DFT results

Task: estimate the HSE06 result for Ca₂YSbO₆ (space group R3).
Answer: computed Eg 5.63 eV

Q: What does HSE06 give for Mg2CdSn3O6 (space group Cm)?
A: The V/N is 17.4 Å^3/atom.